Simulation summary

With r2SCAN, we obtain for Ru$_2$B$_3$ in P6$_3$/mmc a unit-cell volume of 93.67 Å³ and a number of formula units Z of 2. Calculations on Sc$_4$Sb$_2$SiP in P$\bar{3}$m1 with BEEF-vdW yield a unit-cell volume (Z = 1) of 179.9 Å³. Calculations on LuAgCu4S4 in P2/c with HSE06 yield a unit-cell volume (20 atoms) of 352.0 Å³ and a volume per atom of 17.60 Å³. With r2SCAN, we obtain for Mg$_2$CoSi$_2$ in C2/m a unit-cell volume of 310.6 Å³ and a number of atoms in the cell of 20. Calculations on C$_{17}$H$_{17}$BrO$_4$ in P$\bar{1}$ with r2SCAN+rVV10 yield a unit-cell volume of 773.0 Å³ and a number of formula units Z of 2. With r2SCAN, we obtain for Eu$_2$Cu$_2$SiGe in P$\bar{6}$m2 a unit-cell volume of 127.3 Å³ and a number of formula units Z of 1. With r2SCAN, we obtain for Zr$_6$Ta$_3$Ir$_2$Rh in Cmmm a unit-cell volume of 455.6 Å³ and a number of formula units Z of 2. Calculations on Mn4Rh4Ir3PtSi4 in P-43m with r2SCAN yield a unit-cell volume of 215.0 Å³ and a number of atoms in the cell of 16. With r2SCAN, we obtain for VPt5Ge in P4/mmm a unit-cell volume (Z = 1) of 108.9 Å³. Calculations on Y$_3$Si$_2$ in R$\bar{3}$m with r2SCAN+rVV10 yield a unit-cell volume (hexagonal axes, 15 atoms) of 445.3 Å³. Calculations on InFeF$_6$ in P$\bar{1}$ with r2SCAN+rVV10 yield a unit-cell volume (8 atoms) of 103.2 Å³ and a volume per atom of 12.90 Å³. Calculations on K$_2$AgAuS$_2$ in Amm2 with LDA (remark: doubtful) yield a unit-cell volume (12 atoms) of 277.8 Å³. With revPBE+D3, we obtain for CsCl-type thallium monoiodide (remark: D3 may have made this false) a unit-cell volume (Z = 1) of 82.02 Å³. With PBEsol, we obtain for cubic caesium lead bromide in Pm$\bar{3}$m a unit-cell volume of 203.2 Å³, a number of atoms in the cell of 5 and a volume per atom of 40.64 Å³. Calculations on Bi2Se3 in C2/m with r2SCAN+rVV10 yield a unit-cell volume of 1234 Å³, a number of atoms in the cell of 40 and a volume per atom of 30.86 Å³. Calculations on CdGa$_4$Sb$_4$Se in R3m with PBEsol yield a unit-cell volume (hexagonal axes) of 854.5 Å³ and a number of atoms in the cell of 30. With r2SCAN, we obtain for Nb$_3$Cu$_2$Al$_4$ in C2/m a unit-cell volume of 276.0 Å³ and a number of atoms in the cell of 18. Calculations on Ta$_2$Mn$_3$Si in P6$_3$/mmc with r2SCAN yield a unit-cell volume (Z = 2) of 161.8 Å³. With r2SCAN, we obtain for Cu$_6$ScO$_8$ in Fm$\bar{3}$m a unit-cell volume (60 atoms) of 751.2 Å³ and a volume per atom of 12.52 Å³. With r2SCAN+rVV10, we obtain for HfTeSe in P6$_3$mc a unit-cell volume of 171.5 Å³ and a number of formula units Z of 2. Calculations on SnCdSeTe in P4/mmm with LDA yield a unit-cell volume of 104.3 Å³, a number of formula units Z of 1 and a volume per atom of 26.08 Å³. With PBE, we obtain for TiSnS$_4$ in F222 a unit-cell volume (24 atoms) of 586.7 Å³. With PBEsol, we obtain for CaPtGe in Pnma a unit-cell volume of 230.5 Å³ and a number of formula units Z of 4. With MACE-MPA-0 (machine-learned potential), we obtain for Te$_3$SeO$_{12}$ in P2 a unit-cell volume (Z = 1) of 209.4 Å³. Calculations on ordered La$_2$GeS$_{0.5}$Se$_{0.5}$ in P2/m with r2SCAN yield a unit-cell volume (8 atoms) of 235.2 Å³ and a volume per atom of 29.39 Å³. With HISS, we obtain for Ra2PdO3 in Immm a unit-cell volume of 222.1 Å³ and a number of formula units Z of 2. Calculations on TaCo$_2$B$_2$ in I4/mmm with HSE03 yield a unit-cell volume of 94.03 Å³ and a number of formula units Z of 2. Calculations on Pb$_3$Cd$_2$S$_5$ in C2/m with LDA yield a unit-cell volume (Z = 2) of 455.2 Å³. With r2SCAN, we obtain for ordered ZrSn$_{0.125}$Si$_{0.875}$ in P$\bar{1}$ a unit-cell volume of 586.9 Å³ and a number of atoms in the cell of 32. Calculations on Al$_2$GaSb$_2$As in I4mm with PBEsol yield a unit-cell volume of 259.3 Å³ and a number of atoms in the cell of 12. With r2SCAN+rVV10, we obtain for Pb2CuUSe5 in Cmc21 a unit-cell volume (36 atoms) of 942.1 Å³ and a volume per atom of 26.17 Å³. Calculations on K$_2$MnI$_6$ in Fm$\bar{3}$m with N12 yield a unit-cell volume (36 atoms) of 1391 Å³.